Simulation summary

1. Hf2RhAl3 (space group R-3m): r2SCAN Drude plasma energy ħΩ_p 4.03 eV, rms Fermi velocity ⟨v_F²⟩^(1/2) 4.11 ×10⁵ m/s, ρ0 × λ 13.4 ×10⁻¹⁶ Ω m², minimum unscreened plasma frequency 3.75 eV, max. plasma freq. 4.53 eV, ρλ product along the best axis 10.5 ×10⁻¹⁶ Ω m²
2. Hf2NbZn6 (space group P6/mmm): r2SCAN Drude plasma energy ħΩ_p 3.54 eV, rms Fermi velocity ⟨v_F²⟩^(1/2) 3.63 ×10⁵ m/s, ρ0 × λ 15.2 ×10⁻¹⁶ Ω m², minimum unscreened plasma frequency 3.08 eV, max. plasma freq. 4.30 eV, ρλ product along the best axis 10.5 ×10⁻¹⁶ Ω m²
3. La3Ga4Ge4 (space group P2/m): r2SCAN Drude plasma energy ħΩ_p 2.37 eV, rms Fermi velocity ⟨v_F²⟩^(1/2) 6.00 ×10⁵ m/s, ρ0 × λ 55.0 ×10⁻¹⁶ Ω m², minimum unscreened plasma frequency 1.41 eV, max. plasma freq. 2.78 eV, ρλ product along the best axis 41.8 ×10⁻¹⁶ Ω m²
4. CuV2Se2S2 (space group F-43m): r2SCAN Drude plasma energy ħΩ_p 0.69 eV, rms Fermi velocity ⟨v_F²⟩^(1/2) 1.33 ×10⁵ m/s, ρ0 × λ 205 ×10⁻¹⁶ Ω m², transport spin polarization -85 %